Simulation summary

ScWB4 [#10], temperature: 600, bands: hse06, doping: 20 by Boltzmann transport in two models of scattering (r2SCAN's bands fitted to HSE06's, with spin-orbit coupling) -> two-signed Seebeck coefficient at 600 K -38 μV K⁻¹